- SrAu2S2 (I41/amd), self-trapped electron: r²SCAN+rVV10 (remark: no self-trapped carrier was found) E$_{trap}$ 0.00 eV
- trirutile Bi$_2$MgO$_6$, self-trapped hole (STH): r2SCAN (remark: no self-trapped carrier was found) E$_{trap}$ 0.00 eV
- Sr$_4$Se$_3$S (R$\bar{3}$m), self-trapped hole (STH): r²SCAN+rVV10 (remark: no self-trapped carrier was found) E$_{trap}$ 0.00 eV